Simulation summary

tetragonal AgMgSrSi2 [I-4m2] by r2SCAN meta-GGA -> Im ε_inter at ħω = 3 eV 12, Im ε_inter at ħω = 5 eV 7.8